Crystal & Symmetry & Method & Remark & Result \\
\hline
FeSO4 & Cmcm & DFT-PBEsol & other calculations of this phase find no net moment & total spin moment 4.00 μB per formula unit \\
VPd$_{6}$In & P4/mmm & DFT-PBEsol & - & net magnetic moment 0.15 μB/formula unit \\
Sr$_{2}$Fe$_{2}$OS$_{2}$F$_{2}$ & I4/mmm & PBEsol+SOC & other calculations of this phase find no net moment & total magnetic moment 7.76 μB/formula unit \\
UNbO$_{4}$(OH)$_{2}$ & Pc & r²SCAN+rVV10 & - & net magnetic moment 0.00 μB/formula unit \\
Ca$_{2}$Zn$_{3}$Ga & P6$_{3}$/mmc & DFT (LDA) & - & net magnetic moment 0.00 μB per formula unit \\
Sb$_{2}$Po$_{2}$Se & Pnma & r²SCAN+D4 & - & total spin moment 0.00 μB/formula unit \\
Mg$_{2}$VI$_{6}$ & P$\bar{3}$1m & HSE12 & other calculations of this phase find no net moment & total spin moment 3.00 μB per formula unit \\
KC$_{12}$(PF$_{6}$) & P$\bar{1}$ & r²SCAN+rVV10 & - & net moment per formula unit 0.00 μB \\
NH4CuPO4·H2O & P21/c & r²SCAN+rVV10 & - & magnetic moment 0.50 μB per formula unit \\
W$_{2}$Mn$_{2}$FeB$_{5}$ & Cmcm & DFT-r2SCAN & - & net magnetic moment 7.4 μB/formula unit \\
tetragonal BiOBr & P4/nmm & r²SCAN+rVV10 & - & total magnetic moment per formula unit 0.00 μB \\
SiH3Cl & Cmc21 & r²SCAN+rVV10 & - & total magnetic moment 0.00 μB per formula unit \\
LuTe$_{2}$ & Pnnm & DFT-r2SCAN & - & total spin moment 0.00 μB per formula unit \\
Cu$_{4}$CrTiO$_{6}$ & Cm & r²SCAN+U & the magnetic order is undecided & net moment 2.00 μB/formula unit \\
cadmium silicon arsenide & C222 & DFT-r2SCAN & - & total magnetic moment 0.00 μB/formula unit \\
Ni$_{3}$Ga$_{3}$Pb & P$\bar{3}$m1 & DFT-r2SCAN & - & net magnetic moment 0.00 μB per formula unit \\